Simulation summary

[DFT (r2SCAN)] AgHfO(PO4) in C2/c, at 300 K: median free path (heat carriers) = 2.3 nm, median speed (heat carriers) = 2.0 km/s, median lifetime (heat carriers) = 0.90 ps